Simulation summary

We ran HSE06 on Sc substituting for Hf (14-fold site) in Hf2NiCu3Al2 (P3m1) (1 in 8) and found that its density of states within about 0.4 eV of the Fermi level is 0.334 states/eV per atom. We ran r2SCAN+rVV10 on Ca3Pt2Bi3 (Cmcm) and found that its density is 9.16 g/cm³, its energy above competing phases is 36 meV/atom, its cohesive energy is 4.16 eV/atom and its states at Fermi level is 0.31 per eV per atom. We ran r2SCAN on a (100) slab of Mn4Al13Si4 (F-43m) (outermost layer half a layer of Al, subsurface 2 Si, 2 Mn and Al) and found that its work function is 4.60 eV. We ran r2SCAN+rVV10 on Na3ErI6 (C2) and found that its density is 4.47 g/cm³ and its energy above competing phases is 10 meV/atom. We ran PBEsol on Ca12N (P-3m1) and found that its bulk modulus is 22 GPa. When interstitial Ga in ordered Ga0.875Al0.125As (F-43m) (in the growth that favours it most) is calculated with r2SCAN with HSE06 band edges, the formation energy with Fermi level at valence band top (charge +2) is 2.05 eV, the formation energy with Fermi level at valence band top (charge +1) is 1.87 eV and the formation energy with Fermi level at valence band top (charge 0) is 3.32 eV. When a (11-20) slab of ScSH (P-6m2) (8.7 Å film) is calculated with HSE06, the distance between the film's outermost nuclei is 7.297 Å and the shortest distance between two atoms is 1.869 Å. When Tl2Cr2TeSe6 (C2/m) is calculated with r2SCAN+rVV10, the magnetisation is 0.24 T.